First-principles data

## NiO2 (space group Pa-3)
r2SCAN+rVV10 results
density: 5.68 g cm⁻³
crystal binding energy relative to isolated atoms: 4.33 eV atom⁻¹